HfPt2In in P4/mmm / HSE06 / unit cell volume: 73.50 Å³ / number of atoms in the cell: 4
alpha-SnWO₄ / HSE06 / volume of the unit cell (Z = 4): 332.9 Å³ / volume per atom: 13.87 Å³
NbW6 in C2/m / r2SCAN / unit cell volume: 226.8 Å³ / number of formula units Z: 2 / volume per atom: 16.20 Å³
C₁₀H₈Cl₃NOS in P1̄, triclinic / r2SCAN+rVV10 / conventional cell volume (48 atoms): 577.4 Å³ / volume per atom: 12.03 Å³